Computed values

We ran r2SCAN+rVV10 on BaLaCuTe2Se (No. 63) and found that its vibrational free energy (50 K) is 17 meV/atom, its vibrational free energy (100 K) is 10 meV/atom, its vibrational free energy (200 K) is -20 meV/atom, its vibrational free energy (298 K) is -61 meV/atom, its vibrational free energy (600 K) is -233 meV/atom and its vibrational free energy (1000 K) is -521 meV/atom.
When Rb6IBr5 (C2/m) is calculated with r2SCAN+rVV10, the vibrational free energy (50 K) is 11 meV/atom, the vibrational free energy (100 K) is 0.0 meV/atom, the vibrational free energy (200 K) is -38 meV/atom, the vibrational free energy (298 K) is -88 meV/atom, the vibrational free energy (600 K) is -285 meV/atom and the vibrational free energy (1000 K) is -608 meV/atom.
We ran r2SCAN+U on BaCoV2O8 (No. 147) and found that its vibrational free energy (50 K) is 73 meV/atom, its vibrational free energy (100 K) is 71 meV/atom, its vibrational free energy (200 K) is 61 meV/atom, its vibrational free energy (298 K) is 45 meV/atom, its vibrational free energy (600 K) is -41 meV/atom and its vibrational free energy (1000 K) is -210 meV/atom.
We ran r2SCAN+rVV10 on In3AsSe3 (No. 31) and found that its vibrational free energy (50 K) is 24 meV/atom, its vibrational free energy (100 K) is 17 meV/atom, its vibrational free energy (200 K) is -9 meV/atom, its vibrational free energy (298 K) is -46 meV/atom, its vibrational free energy (600 K) is -205 meV/atom and its vibrational free energy (1000 K) is -474 meV/atom.
We ran r2SCAN+U on BaFeF4 (No. 36) and found that its vibrational free energy (50 K) is 40 meV/atom, its vibrational free energy (100 K) is 36 meV/atom, its vibrational free energy (200 K) is 20 meV/atom, its vibrational free energy (298 K) is -6 meV/atom, its vibrational free energy (600 K) is -128 meV/atom and its vibrational free energy (1000 K) is -347 meV/atom.
We ran r²SCAN on MnRhTiSe4 (Cm) and found that its vibrational free energy (50 K) is 28 meV/atom, its vibrational free energy (100 K) is 24 meV/atom, its vibrational free energy (200 K) is 4 meV/atom, its vibrational free energy (298 K) is -27 meV/atom, its vibrational free energy (600 K) is -166 meV/atom and its vibrational free energy (1000 K) is -410 meV/atom.
We ran r²SCAN on Ba2H3I (P-3m1) and found that its vibrational free energy (50 K) is 73 meV/atom, its vibrational free energy (100 K) is 68 meV/atom, its vibrational free energy (200 K) is 50 meV/atom, its vibrational free energy (298 K) is 25 meV/atom, its vibrational free energy (600 K) is -86 meV/atom and its vibrational free energy (1000 K) is -286 meV/atom.
When Zn3(AsO4)2·8H2O (C2/m) is calculated with r2SCAN+rVV10, the vibrational free energy (50 K) is 177 meV/atom, the vibrational free energy (100 K) is 176 meV/atom, the vibrational free energy (200 K) is 170 meV/atom, the vibrational free energy (298 K) is 159 meV/atom, the vibrational free energy (600 K) is 99 meV/atom and the vibrational free energy (1000 K) is -22 meV/atom.
When T′-Pr2CuO4 is calculated with r²SCAN, the vibrational free energy (50 K) is 53 meV/atom, the vibrational free energy (100 K) is 51 meV/atom, the vibrational free energy (200 K) is 40 meV/atom, the vibrational free energy (298 K) is 20 meV/atom, the vibrational free energy (600 K) is -79 meV/atom and the vibrational free energy (1000 K) is -268 meV/atom.
When Mg2FeO4 (No. 65) is calculated with r2SCAN+U, the vibrational free energy (50 K) is 79 meV/atom, the vibrational free energy (100 K) is 78 meV/atom, the vibrational free energy (200 K) is 74 meV/atom, the vibrational free energy (298 K) is 63 meV/atom, the vibrational free energy (600 K) is -3 meV/atom and the vibrational free energy (1000 K) is -144 meV/atom.
When LiBa3SbO6 (R-3c) is calculated with r²SCAN, the vibrational free energy (50 K) is 49 meV/atom, the vibrational free energy (100 K) is 46 meV/atom, the vibrational free energy (200 K) is 32 meV/atom, the vibrational free energy (298 K) is 9 meV/atom, the vibrational free energy (600 K) is -102 meV/atom and the vibrational free energy (1000 K) is -306 meV/atom.
We ran r²SCAN on tetragonal Nb5Ge3 and found that its vibrational free energy (50 K) is 34 meV/atom, its vibrational free energy (100 K) is 32 meV/atom, its vibrational free energy (200 K) is 16 meV/atom, its vibrational free energy (298 K) is -10 meV/atom, its vibrational free energy (600 K) is -134 meV/atom and its vibrational free energy (1000 K) is -356 meV/atom.
We ran r2SCAN+U on RbCoF3 (No. 221) and found that its vibrational free energy (50 K) is 40 meV/atom, its vibrational free energy (100 K) is 37 meV/atom, its vibrational free energy (200 K) is 23 meV/atom, its vibrational free energy (298 K) is -2 meV/atom, its vibrational free energy (600 K) is -119 meV/atom and its vibrational free energy (1000 K) is -333 meV/atom.
We ran r²SCAN on Zn2PtO4 (No. 74) and found that its vibrational free energy (50 K) is 66 meV/atom, its vibrational free energy (100 K) is 64 meV/atom, its vibrational free energy (200 K) is 55 meV/atom, its vibrational free energy (298 K) is 39 meV/atom, its vibrational free energy (600 K) is -48 meV/atom and its vibrational free energy (1000 K) is -218 meV/atom.
When Na2SrMg(PO4)2 (No. 15) is calculated with r²SCAN, the vibrational free energy (50 K) is 80 meV/atom, the vibrational free energy (100 K) is 79 meV/atom, the vibrational free energy (200 K) is 69 meV/atom, the vibrational free energy (298 K) is 53 meV/atom, the vibrational free energy (600 K) is -31 meV/atom and the vibrational free energy (1000 K) is -195 meV/atom.
We ran r²SCAN on HoSF (No. 129) and found that its vibrational free energy (50 K) is 41 meV/atom, its vibrational free energy (100 K) is 39 meV/atom, its vibrational free energy (200 K) is 25 meV/atom, its vibrational free energy (298 K) is 1 meV/atom, its vibrational free energy (600 K) is -113 meV/atom and its vibrational free energy (1000 K) is -323 meV/atom.